First-principles data

Compound  Space group  Theory  Remark  k at 589 nm
MoTa2SiC4  P3m1  GGA-PBEsol  doubtful: two programs disagree under PBEsol  2.514